Q: What does r²SCAN give for VFe3O6 in R3 (remark: not the ground state; doubtful)?
A: The magnetic moment per formula unit is 13.0 μB.

Q: What does r²SCAN give for hexagonal BN in P-6m2, No. 187?
A: The magnetic moment per formula unit is 0.00 μB.

Q: What does r²SCAN give for MgThTe3 in Cmcm?
A: The net moment is 0.00 μB/formula unit.

Q: What does r2SCAN+U give for monoclinic Tl3CrO4 in P21, No. 4 (remark: the magnetic order is undecided)?
A: The net moment m per formula unit is 1.00 μB.

Q: What does r²SCAN give for monoclinic YCu3Al2O6 in C2/m, No. 12?
A: The net magnetic moment is 0.00 μB per formula unit.

Task: estimate the r²SCAN result for monoclinic FeRhSe4 in P21/c, No. 14.
Answer: net moment 0.00 μB/formula unit

Q: What does r²SCAN give for orthorhombic CuB4O7 in Cmcm, No. 63?
A: The magnetic moment per formula unit is 0.00 μB.

Task: estimate the r²SCAN result for hexagonal Y5NiPb3 in P63/mcm, No. 193.
Answer: magnetic moment per formula unit 0.00 μB

Task: estimate the GGA-PBEsol result for tetragonal TiCo2Ta in P4/mmm, No. 123.
Answer: magnetic moment per formula unit 0.00 μB

Task: estimate the r²SCAN result for orthorhombic La3B2 in Cmmm, No. 65.
Answer: magnetic moment 0.00 μB per formula unit

Q: What does r²SCAN give for monoclinic Cu4O(AsO4)2 in P21/c, No. 14?
A: The net moment per formula unit is 0.00 μB.

Task: estimate the HSE result for DyBiV2O8 in I-4m2 (remark: another spin order may be lower).
Answer: total spin moment 5.00 μB per formula unit

Q: What does r²SCAN give for LiRu2O6 in P42/mnm?
A: The net magnetic moment is 0.00 μB/formula unit.

Task: estimate the r²SCAN result for hexagonal Hf3C2Sb in P63/mmc, No. 194.
Answer: magnetic moment 0.00 μB/formula unit

Task: estimate the r2SCAN+rVV10 result for orthorhombic HoBiS3 in Pnma, No. 62 (remark: 4f moments left out).
Answer: magnetic moment per formula unit 0.00 μB

Q: What does r²SCAN give for ScZrBe2Si2 in P-3m1?
A: The magnetic moment is 0.00 μB per formula unit.

Q: What does r²SCAN give for ThVB4 in Cmmm?
A: The net moment m per formula unit is 0.00 μB.

Task: estimate the r²SCAN result for hexagonal NaYPt6Ag2B2 in P6/mmm, No. 191.
Answer: magnetic moment 0.00 μB per formula unit

Q: What does r²SCAN give for cubic La3Sc2Al3O12 in Ia-3d, No. 230?
A: The magnetic moment is 0.00 μB per formula unit.

Task: estimate the HSE result for NdIrP in I41md (remark: other calculations of this phase find no net moment).
Answer: net moment 3.15 μB/formula unit

Q: What does r²SCAN give for hexagonal Ta2CN in P63/mmc, No. 194?
A: The total spin moment is 0.00 μB per formula unit.

Q: What does r²SCAN give for cubic V2MnFe in Fm-3m, No. 225 (remark: doubtful)?
A: The magnetic moment is 0.99 μB/formula unit.

Task: estimate the HSE result for cubic Ti4SnTe8 in F-43m, No. 216 (remark: other calculations of this phase find no net moment).
Answer: magnetic moment 2.01 μB per formula unit

Q: What does r²SCAN give for rhombohedral La(HCO2)3 in R3m, No. 160?
A: The net moment per formula unit is 0.00 μB.

Q: What does r²SCAN give for tetragonal Ni8Pd in I4/mmm, No. 139?
A: The net moment m per formula unit is 6.43 μB.

Task: estimate the r²SCAN result for monoclinic Na2Ir(HF2)F4 in C2/m, No. 12.
Answer: total spin moment 0.00 μB/formula unit

Q: What does r²SCAN give for monoclinic Na4Mn4P3N in C2/m, No. 12?
A: The magnetic moment is 0.00 μB/formula unit.

Q: What does r²SCAN give for cubic Li2PdGa in F-43m, No. 216?
A: The magnetic moment is 0.00 μB/formula unit.

Task: estimate the r2SCAN+rVV10 result for triclinic Bi7AuAs8S24 in P1, No. 1.
Answer: total spin moment 0.00 μB/formula unit

Q: What does r2SCAN+rVV10 give for orthorhombic CdZnSeS in I212121, No. 24?
A: The net magnetic moment is 0.00 μB per formula unit.

Q: What does HSE give for double perovskite Ba2NiMoO6 in Fm-3m, No. 225?
A: The total magnetic moment per formula unit is 0.00 μB.

Q: What does r2SCAN+rVV10 give for monoclinic Na2SnSe3 in Cc, No. 9?
A: The magnetic moment per formula unit is 0.00 μB.